r2SCAN+rVV10 predicts that TlLaCdCl6 (P-31c) has a number of 6s electrons per thallium atom in filled states of 2.0, a band center ε_6s − E_VBM of occupied Tl states of -2.63 eV, a number of 6p electrons per thallium atom in filled states of 0.7, a number of 5d electrons per lanthanum atom in filled states of 1.5, a number of 4f electrons per lanthanum atom in filled states of 0.2 and a band center ε_4f − E_VBM of occupied La states of -1.45 eV.
r2SCAN+rVV10 gives monoclinic PuNpTl₂S₄ (P2/m) a number of 6s electrons per thallium atom in filled states of 1.9, a band center ε_6s − E_VBM of occupied Tl states of -5.30 eV, a number of 6p electrons per thallium atom in filled states of 0.9, a number of 6d electrons per neptunium atom in filled states of 1.9, a number of 5f electrons per neptunium atom in filled states of 4.2 and a band center ε_5f − E_VBM of occupied Np states of -0.76 eV.
r2SCAN meta-GGA gives tetragonal AuZr₂Sb₃ (P4̄m2) a number of 4d electrons per zirconium atom in filled states of 3.1, an occupied Zr 4d band center relative to the Fermi level of -2.21 eV, a number of 5d electrons per gold atom in filled states of 9.6, an occupied Au 5d band center relative to the Fermi level of -5.07 eV, a number of 5s electrons per antimony atom in filled states of 1.6 and an occupied Sb 5s band center relative to the Fermi level of -9.44 eV.
r2SCAN meta-GGA predicts that Sc3PdSn3 (C2/m) has a number of 5p electrons per tin atom in filled states of 3.1 and an occupied Sn 5p band center relative to the Fermi level of -2.77 eV.
r2SCAN meta-GGA gives half-Heusler ErNiSb (F-43m) a number of 5p electrons per antimony atom in filled states of 3.7 and a band center ε_5p − E_VBM of occupied Sb states of -3.39 eV.
r2SCAN+U predicts that monoclinic ZnCuGe₂O₆ (C2/c) has a number of 4p electrons per germanium atom in filled states of 1.0, a band center ε_4p − E_VBM of occupied Ge states of -4.58 eV, a number of 2p electrons per oxygen atom in filled states of 5.1 and a band center ε_2p − E_VBM of occupied O states of -2.94 eV.
r2SCAN+rVV10 gives C2H6Cl4STe (P21/c) a number of 5p electrons per tellurium atom in filled states of 2.7, a number of 3p electrons per sulfur atom in filled states of 4.0, a number of 3p electrons per chlorine atom in filled states of 5.4 and a band center ε_3p − E_VBM of occupied Cl states of -2.21 eV.
r2SCAN meta-GGA predicts that tetragonal CuRbO (I4/mmm) has a number of 4p electrons per rubidium atom in filled states of 6.0, a band center ε_4p − E_VBM of occupied Rb states of -11.27 eV, a number of 3d electrons per copper atom in filled states of 9.6, a band center ε_3d − E_VBM of occupied Cu states of -1.81 eV, a number of 2p electrons per oxygen atom in filled states of 5.3 and a band center ε_2p − E_VBM of occupied O states of -3.38 eV.